Compound	Space group	Functional	Result
rhombohedral MgHgSe$_{2}$	No. 160	r²SCAN+rVV10	rms displacement at 298 K (Mg, c) 0.146 Å; rms displacement at 298 K (Mg, perpendicular to c) 0.140 Å; rms displacement at 298 K (Hg, c) 0.194 Å; rms displacement at 298 K (Hg, perpendicular to c) 0.209 Å; rms displacement at 298 K (Se, c) 0.142 Å; rms displacement at 298 K (Se, perpendicular to c) 0.147 Å
orthorhombic Ca$_{5}$Ga$_{2}$N$_{4}$	No. 64	r2SCAN meta-GGA	rms displacement at 298 K (N, a) 0.087 Å; rms displacement at 298 K (N, b) 0.078 Å; rms displacement at 298 K (N, c) 0.081 Å
rhombohedral potassium magnesium carbonate (K$_{2}$Mg(CO$_{3}$)$_{2}$)	No. 166	r2SCAN meta-GGA	rms displacement at 298 K (K, c) 0.139 Å; rms displacement at 298 K (K, perpendicular to c) 0.100 Å; rms displacement at 298 K (Mg, c) 0.112 Å; rms displacement at 298 K (Mg, perpendicular to c) 0.081 Å; rms displacement at 298 K (C, c) 0.100 Å; rms displacement at 298 K (C, perpendicular to c) 0.083 Å
trigonal SrCa$_{2}$P$_{2}$	No. 164	r²SCAN+rVV10	rms displacement at 298 K (Sr, c) 0.102 Å; rms displacement at 298 K (Sr, perpendicular to c) 0.111 Å; rms displacement at 298 K (Ca, c) 0.111 Å; rms displacement at 298 K (Ca, perpendicular to c) 0.100 Å; rms displacement at 298 K (P, c) 0.106 Å; rms displacement at 298 K (P, perpendicular to c) 0.096 Å
orthorhombic AlWO$_{4}$	No. 65	r²SCAN+U	rms displacement at 298 K (O, a) 0.067 Å; rms displacement at 298 K (O, b) 0.070 Å; rms displacement at 298 K (O, c) 0.063 Å
monoclinic Sr$_{2}$ZnBiP	No. 11	r²SCAN+rVV10	rms displacement at 298 K (Bi, a) 0.117 Å; rms displacement at 298 K (Bi, b) 0.096 Å; rms displacement at 298 K (Bi, c) 0.123 Å; rms displacement at 298 K (P, a) 0.108 Å; rms displacement at 298 K (P, b) 0.100 Å; rms displacement at 298 K (P, c) 0.114 Å
monoclinic Sr$_{6}$Ga$_{2}$RuO$_{12}$	No. 12	r2SCAN meta-GGA	rms displacement at 298 K (Sr, a) 0.086 Å; rms displacement at 298 K (Sr, b) 0.087 Å; rms displacement at 298 K (Sr, c) 0.071 Å; rms displacement at 298 K (Ga, a) 0.060 Å; rms displacement at 298 K (Ga, b) 0.061 Å; rms displacement at 298 K (Ga, c) 0.066 Å
TlHgAsS3	Cmce	r²SCAN+rVV10	rms displacement at 298 K (As, a) 0.145 Å; rms displacement at 298 K (As, b) 0.131 Å; rms displacement at 298 K (As, c) 0.125 Å; rms displacement at 298 K (S, a) 0.132 Å; rms displacement at 298 K (S, b) 0.152 Å; rms displacement at 298 K (S, c) 0.134 Å
NbS2Br2	C2/m	r²SCAN+rVV10	rms displacement at 298 K (Br, a) 0.107 Å; rms displacement at 298 K (Br, b) 0.111 Å; rms displacement at 298 K (Br, c) 0.114 Å
MnCo6Al5	Cmmm	r2SCAN meta-GGA	rms displacement at 298 K (Al, a) 0.064 Å; rms displacement at 298 K (Al, b) 0.064 Å; rms displacement at 298 K (Al, c) 0.062 Å
triclinic C$_{12}$H$_{22}$N$_{2}$O$_{2}$S$_{2}$	No. 2	r²SCAN+rVV10	rms displacement at 298 K (S, a) 0.223 Å; rms displacement at 298 K (S, b) 0.191 Å; rms displacement at 298 K (S, c) 0.143 Å
tetragonal Ag$_{2}$InAlTe$_{4}$	No. 82	r²SCAN+rVV10	rms displacement at 298 K (Te, c) 0.135 Å; rms displacement at 298 K (Te, perpendicular to c) 0.128 Å
trigonal PtRu$_{2}$O$_{6}$	No. 164	r2SCAN meta-GGA	rms displacement at 298 K (Pt, c) 0.054 Å; rms displacement at 298 K (Pt, perpendicular to c) 0.046 Å; rms displacement at 298 K (Ru, c) 0.056 Å; rms displacement at 298 K (Ru, perpendicular to c) 0.048 Å; rms displacement at 298 K (O, c) 0.073 Å; rms displacement at 298 K (O, perpendicular to c) 0.065 Å
gillardite (Cu$_{3}$Ni(OH)$_{6}$Cl$_{2}$)	-	r²SCAN+U	rms displacement at 298 K (H, c) 0.170 Å; rms displacement at 298 K (H, perpendicular to c) 0.146 Å; rms displacement at 298 K (Cl, c) 0.106 Å; rms displacement at 298 K (Cl, perpendicular to c) 0.121 Å
orthorhombic Ba$_{2}$SiN$_{2}$	No. 64	r2SCAN meta-GGA	rms displacement at 298 K (N, a) 0.140 Å; rms displacement at 298 K (N, b) 0.093 Å; rms displacement at 298 K (N, c) 0.117 Å
monoclinic lithium orthoniobate (Li$_{3}$NbO$_{4}$)	No. 13	r2SCAN meta-GGA	rms displacement at 298 K (Li, a) 0.125 Å; rms displacement at 298 K (Li, b) 0.127 Å; rms displacement at 298 K (Li, c) 0.125 Å; rms displacement at 298 K (Nb, a) 0.075 Å; rms displacement at 298 K (Nb, b) 0.066 Å; rms displacement at 298 K (Nb, c) 0.061 Å
triclinic Ga$_{3}$AlO$_{6}$	No. 2	r2SCAN meta-GGA	rms displacement at 298 K (O, a) 0.066 Å; rms displacement at 298 K (O, b) 0.071 Å; rms displacement at 298 K (O, c) 0.071 Å
YMgGaS4	Imma	r2SCAN meta-GGA	rms displacement at 298 K (Ga, a) 0.089 Å; rms displacement at 298 K (Ga, b) 0.087 Å; rms displacement at 298 K (Ga, c) 0.089 Å; rms displacement at 298 K (S, a) 0.095 Å; rms displacement at 298 K (S, b) 0.090 Å; rms displacement at 298 K (S, c) 0.094 Å
tetragonal Ni$_{3}$RhAl$_{4}$	No. 123	r2SCAN meta-GGA	rms displacement at 298 K (Ni, c) 0.076 Å; rms displacement at 298 K (Ni, perpendicular to c) 0.080 Å; rms displacement at 298 K (Rh, c) 0.064 Å; rms displacement at 298 K (Rh, perpendicular to c) 0.055 Å; rms displacement at 298 K (Al, c) 0.068 Å; rms displacement at 298 K (Al, perpendicular to c) 0.070 Å
hexagonal La$_{2}$Zn$_{6}$Ge$_{3}$	No. 189	r2SCAN meta-GGA	rms displacement at 298 K (La, c) 0.074 Å; rms displacement at 298 K (La, perpendicular to c) 0.077 Å; rms displacement at 298 K (Zn, c) 0.123 Å; rms displacement at 298 K (Zn, perpendicular to c) 0.103 Å; rms displacement at 298 K (Ge, c) 0.078 Å; rms displacement at 298 K (Ge, perpendicular to c) 0.082 Å
monoclinic Cu$_{2}$Nb$_{8}$O$_{21}$	No. 12	r2SCAN meta-GGA	rms displacement at 298 K (Cu, a) 0.191 Å; rms displacement at 298 K (Cu, b) 0.081 Å; rms displacement at 298 K (Cu, c) 0.119 Å; rms displacement at 298 K (Nb, a) 0.058 Å; rms displacement at 298 K (Nb, b) 0.053 Å; rms displacement at 298 K (Nb, c) 0.057 Å
trigonal K$_{3}$ScSb$_{2}$O$_{6}$	No. 164	r2SCAN meta-GGA	rms displacement at 298 K (O, c) 0.123 Å; rms displacement at 298 K (O, perpendicular to c) 0.109 Å
monoclinic SmZrF$_{7}$	No. 4	r2SCAN meta-GGA	rms displacement at 298 K (Sm, a) 0.078 Å; rms displacement at 298 K (Sm, b) 0.078 Å; rms displacement at 298 K (Sm, c) 0.075 Å; rms displacement at 298 K (Zr, a) 0.077 Å; rms displacement at 298 K (Zr, b) 0.079 Å; rms displacement at 298 K (Zr, c) 0.074 Å
monoclinic Sr$_{3}$CaCu$_{2}$O$_{6}$	No. 8	r2SCAN meta-GGA	rms displacement at 298 K (Sr, a) 0.068 Å; rms displacement at 298 K (Sr, b) 0.075 Å; rms displacement at 298 K (Sr, c) 0.073 Å; rms displacement at 298 K (Ca, a) 0.075 Å; rms displacement at 298 K (Ca, b) 0.090 Å; rms displacement at 298 K (Ca, c) 0.081 Å